Calculated properties

tetragonal Sc₃Pd₄In (P4/mmm, no. 123) by r2SCAN -> formation energy -0.88 eV/atom
P6₃/mmc Zr₂InN (0001)/I4/mcm Ba₃SiO₅ (110) contact by r²SCAN+rVV10 with HSE06 band edges (remark: this method failed a lab check: a barrier's change between two metals on one substrate) -> electron barrier 0.932 eV, hole barrier 4.01 eV
In₁₁Ge₄₄Te₁₉Se₂₆ glass (at.%) by r²SCAN+rVV10 (remark: a learned potential made the glass; its conductivities tend to be high) -> Cahill-Pohl minimum thermal conductivity at 300 K 0.37 W/(m K), Cahill-Pohl minimum thermal conductivity at high temperature 0.38 W/(m K), longitudinal speed of sound 2.96 km/s, transverse speed of sound 1.62 km/s
monoclinic CoTeCl (P2₁/m, no. 11) by LDA -> hole mass (harmonic mean over directions) 1.930 m_e